DFT results

1. KLaMoO₄ in P4/nmm, no. 129: hybrid DFT (HSE06) (remark: another spin order may be lower) net moment 1.60 μB/formula unit
2. Y₂MgCu₂ in P4/mbm, no. 127: DFT (r2SCAN) net moment 0.00 μB/formula unit
3. Ga₃Bi₅ in R3m, no. 160: r2SCAN+rVV10 net moment 0.00 μB/formula unit
4. Y₃ZnSi₃ in Imm2, no. 44: DFT (r2SCAN) net moment 0.49 μB/formula unit